ordered Si<sub>0.25</sub>Ge<sub>0.75</sub> (C2/m) | PET-OMat-S (machine-learned potential) | unit cell volume (16 atoms): 366.2 Å³
rock-salt lead monosulfide | rev-vdW-DF2 | unit cell volume (Z = 4): 212.4 Å³ | volume per atom: 26.55 Å³
BiSbS<sub>3</sub> (Pmn2<sub>1</sub>) | rVV10 | unit cell volume (20 atoms): 516.0 Å³
Rb2MgBr3Cl (Immm) | r²SCAN+rVV10 | unit cell volume: 443.0 Å³ | number of atoms in the cell: 14
TiNbCN (I-4m2) | PET-OMat-S (machine-learned potential) | unit cell volume: 170.7 Å³ | number of atoms in the cell: 16
rock-salt strontium monoxide (Fm-3m) | r2SCAN | unit cell volume: 138.2 Å³ | number of atoms in the cell: 8 | volume per atom: 17.27 Å³
AuAl<sub>3</sub>As<sub>2</sub>Se<sub>2</sub> (P-4m2) | PBEsol+U | unit cell volume (Z = 1): 187.4 Å³ | volume per atom: 23.42 Å³
Sc<sub>3</sub>NiPt<sub>2</sub> (P-3m1) | PBEsol | unit cell volume (6 atoms): 100.4 Å³
ScIrSi (Pnma) | r2SCAN | unit cell volume (Z = 4): 190.9 Å³ | volume per atom: 15.91 Å³
Zr<sub>5</sub>ZnPb<sub>3</sub> (P6<sub>3</sub>/mcm) | BEEF-vdW | unit cell volume (Z = 2): 405.6 Å³
AuPdRbCl4 (P2_1/c, #14) | r²SCAN+rVV10 | unit cell volume (Z = 4): 754.0 Å³ | volume per atom: 26.93 Å³
CeNiSb (P6<sub>3</sub>/mmc) | r2SCAN | unit cell volume: 138.1 Å³ | number of formula units Z: 2